DFT results

Q: What does r²SCAN+rVV10 give for C5H4N2O5Pb [P2_1/c, monoclinic]?
A: The unit cell volume (68 atoms) is 678.6 Å³ and the volume per atom is 9.980 Å³.

Task: estimate the DFT (r2SCAN) result for Y2V3Ni [C2, monoclinic].
Answer: conventional cell volume 227.9 Å³ and number of atoms in the cell 12

Q: What does DFT (PBEsol) give for rutile-type ZrO2 [P4_2/mnm, tetragonal]?
A: The unit cell volume (6 atoms) is 76.40 Å³.

Task: estimate the DFT (r2SCAN) result for HfPdGa [P-62c, hexagonal].
Answer: cell volume V 306.7 Å³ and number of formula units Z 6

Q: What does DFT (PBEsol) give for CuAgSiSe3 [P2_1, monoclinic]?
A: The unit cell volume is 264.1 Å³ and the number of atoms in the cell is 12.

Task: estimate the DFT (r2SCAN) result for InTiN2 [P3, trigonal].
Answer: unit cell volume 1030 Å³, number of atoms in the cell 80 and volume per atom 12.87 Å³

Task: estimate the MACE-MPA-0 (machine-learned potential) result for Ge2Si3 [C2/c].
Answer: unit cell volume (20 atoms) 429.0 Å³ and volume per atom 21.45 Å³

Q: What does DFT (r2SCAN) give for CuAl [Pm-3m, cubic]?
A: The conventional cell volume (2 atoms) is 25.82 Å³ and the volume per atom is 12.91 Å³.

Q: What does DFT (PBEsol) give for Ca2SiAl [Cmcm]?
A: The unit cell volume is 362.4 Å³ and the number of atoms in the cell is 16.

Task: estimate the PET-MAD-S 1.6 (machine-learned potential) result for HgZnS2 [Pmn21].
Answer: unit cell volume (8 atoms) 180.4 Å³

Task: estimate the r²SCAN+rVV10 result for Sc2Te2Se [P3_112, trigonal].
Answer: cell volume 828.3 Å³, number of formula units Z 6 and volume per atom 27.61 Å³

Task: estimate the DFT (PBEsol) result for WPtCu [P4/nmm].
Answer: unit cell volume (6 atoms) 84.01 Å³

Q: What does PBEsol+SOC give for SnPb3 [I-42d, tetragonal]?
A: The volume of the unit cell is 486.0 Å³, the number of formula units Z is 4 and the volume per atom is 30.38 Å³.

Task: estimate the hybrid DFT (HSE06) result for LiAlF4 [F-43m, cubic].
Answer: conventional cell volume (24 atoms) 541.7 Å³

Q: What does PET-OMAD-S (machine-learned potential) give for Ag2ZnGeTe4 [I-42m, tetragonal]?
A: The unit cell volume (Z = 2) is 478.7 Å³.

Task: estimate the RPBE result for Ba2TiO4 [P21/c].
Answer: unit cell volume 532.6 Å³ and number of atoms in the cell 28

Q: What does r²SCAN+rVV10 give for GeSeS3 [Pbcm, orthorhombic]?
A: The cell volume V is 528.2 Å³, the number of atoms in the cell is 20 and the volume per atom is 26.41 Å³.

Q: What does PET-OMAD-S (machine-learned potential) give for KCdSbBr6 [P312]?
A: The cell volume is 315.6 Å³, the number of formula units Z is 1 and the volume per atom is 35.06 Å³.

Q: What does MACE-MPA-0 (a learned potential that was trained on PBE), at its own relaxed structure and not DFT's give for rock-salt RbI?
A: The unit cell volume (Z = 4) is 413.8 Å³.

Task: estimate the DFT (r2SCAN) result for Sn4Si [C2/c, monoclinic].
Answer: cell volume V 5122 Å³ and number of formula units Z 32

Q: What does hybrid DFT (HSE06) give for WRu3Ga2 [P4/mmm, tetragonal]?
A: The cell volume (Z = 1) is 83.07 Å³.

Task: estimate the B3LYP result for Na3N [Pm-3m].
Answer: unit cell volume (Z = 1) 104.4 Å³ and volume per atom 26.10 Å³

Q: What does hybrid DFT (HSE06) give for LiTiTe2 [P-3m1, trigonal]?
A: The unit cell volume is 96.86 Å³ and the number of formula units Z is 1.

Task: estimate the DFT (PBEsol) result for KLiNb2Se4 [P-3m1].
Answer: volume of the unit cell 159.1 Å³ and number of atoms in the cell 8

Q: What does PET-MAD-S 1.6 (machine-learned potential) give for half-Heusler MgCuBi?
A: The cell volume V (12 atoms) is 257.0 Å³.

Task: estimate the DFT (r2SCAN) result for Co5Pt [P4/mmm, tetragonal].
Answer: cell volume (6 atoms) 70.26 Å³

Q: What does DFT (r2SCAN) give for BaCa2Al [P4mm, tetragonal]?
A: The unit cell volume (4 atoms) is 156.3 Å³ and the volume per atom is 39.07 Å³.

Task: estimate the DFT (r2SCAN) result for weberite-type Ho3TaO7.
Answer: volume of the conventional unit cell (44 atoms) 577.3 Å³

Task: estimate the PET-OMat-S (machine-learned potential) result for PdAu3Ag [P3m1, trigonal].
Answer: unit cell volume (5 atoms) 98.55 Å³

Q: What does r²SCAN+rVV10 give for WSn2S2Se4 [P3m1, trigonal]?
A: The unit cell volume is 210.6 Å³ and the number of atoms in the cell is 9.

Q: What does DFT (r2SCAN) give for Hf3Mn2Ni [P4/mmm, tetragonal]?
A: The unit cell volume is 93.60 Å³, the number of atoms in the cell is 6 and the volume per atom is 15.60 Å³.

Task: estimate the DFT (PBE) result for K3Cr4S8 [R-3m].
Answer: volume of the conventional unit cell (hexagonal axes, 45 atoms) 932.9 Å³